Simulation summary

At the r2SCAN level, ScHf (Pmmn) shows an energy above the convex hull of 23 meV per atom, a crystal binding energy relative to isolated atoms of 5.18 eV/atom, a D(E<sub>F</sub>) of 1.36 per eV per atom, a bare electronic specific heat coefficient γ of 6.42 mJ/(mol K²), a density of 7.98 g cm⁻³ and an E<sub>form</sub> (SOC) of 0.016 eV/atom.
At the PBEsol+DMFT level, Sc<sub>2</sub>CoSnGe (C2/m) shows an electronic heat capacity coefficient of 7.950 mJ/(mol K²).
According to r2SCAN+rVV10, CdIn<sub>4</sub>As<sub>4</sub>S (R3m) has a C<sub>V</sub> at 50 K of 92 J/(mol K), a C<sub>V</sub> at 100 K of 167 J/(mol K), a C<sub>V</sub> at 200 K of 222 J/(mol K), a C<sub>V</sub> at 298 K of 236 J/(mol K), a C<sub>V</sub> at 600 K of 246 J/(mol K) and a C<sub>V</sub> at 1000 K of 248 J/(mol K).
At the r2SCAN level, CaY2S4 (Pnma) shows a C<sub>V</sub> at 50 K of 35.7 J/(mol K), a C<sub>V</sub> at 100 K of 95.9 J/(mol K), a C<sub>V</sub> at 200 K of 147.0 J/(mol K), a C<sub>V</sub> at 298 K of 161.0 J/(mol K), a C<sub>V</sub> at 600 K of 170.8 J/(mol K) and a C<sub>V</sub> at 1000 K of 173.6 J/(mol K).
At the r2SCAN level, La<sub>3</sub>(TeO<sub>6</sub>)(BO<sub>3</sub>) (P6<sub>3</sub>) shows a 50 K vibrational entropy of 21 J/(mol K), a 100 K vibrational entropy of 78 J/(mol K), a 200 K vibrational entropy of 192 J/(mol K), a 298 K vibrational entropy of 286 J/(mol K), a 600 K vibrational entropy of 489 J/(mol K) and a 1000 K vibrational entropy of 657 J/(mol K).
At the r2SCAN level, Ti2CP (P63/mmc) shows an energy above the convex hull of 20 meV per atom, a crystal binding energy relative to isolated atoms of 6.22 eV/atom, a D(E<sub>F</sub>) of 0.61 per eV per atom, a bare electronic specific heat coefficient γ of 5.72 mJ/(mol K²) and a density of 4.57 g cm⁻³.
According to PBEsol+DMFT, Fe<sub>3</sub>In<sub>4</sub> (C2/m) (pressure: 4 GPa) has an electronic heat capacity coefficient of 102.55 mJ/(mol K²).
According to r2SCAN, Rh4IrCu (C2/m) has an energy above the convex hull of 47 meV per atom, a crystal binding energy relative to isolated atoms of 5.43 eV/atom, a D(E<sub>F</sub>) of 1.40 per eV per atom, a bare electronic specific heat coefficient γ of 19.80 mJ/(mol K²), a density of 13.65 g cm⁻³ and an E<sub>form</sub> (SOC) of 0.026 eV/atom.
At the r2SCAN level, ZrRuPtIn (I-4m2) shows an energy above the convex hull of 29 meV per atom, a crystal binding energy relative to isolated atoms of 5.72 eV/atom, a D(E<sub>F</sub>) of 0.25 per eV per atom, a bare electronic specific heat coefficient γ of 2.40 mJ/(mol K²), a density of 12.09 g cm⁻³ and an E<sub>form</sub> (SOC) of -0.696 eV/atom.
At the r2SCAN level, Sc<sub>6</sub>Fe<sub>5</sub>Al<sub>7</sub> (P6<sub>3</sub>/mcm) shows an energy above the convex hull of 0.0 meV per atom, a crystal binding energy relative to isolated atoms of 4.44 eV/atom, a D(E<sub>F</sub>) of 0.63 per eV per atom, a bare electronic specific heat coefficient γ of 26.6 mJ/(mol K²) and a density of 4.12 g cm⁻³.
According to r2SCAN, BiPaV<sub>2</sub>O<sub>8</sub> (I-4m2) has an energy above the convex hull of 82 meV per atom, a crystal binding energy relative to isolated atoms of 6.06 eV/atom, a D(E<sub>F</sub>) of 0.12 per eV per atom, a bare electronic specific heat coefficient γ of 3.2 mJ/(mol K²), a density of 6.65 g cm⁻³ and an E<sub>form</sub> (SOC) of -2.624 eV/atom.
At the r2SCAN level, IrPd<sub>2</sub>Pt<sub>6</sub> (C2/m) shows an energy above the convex hull of 56 meV per atom, a crystal binding energy relative to isolated atoms of 5.46 eV/atom, a D(E<sub>F</sub>) of 1.70 per eV per atom, a bare electronic specific heat coefficient γ of 36.00 mJ/(mol K²), a density of 19.29 g cm⁻³ and an E<sub>form</sub> (SOC) of 0.022 eV/atom.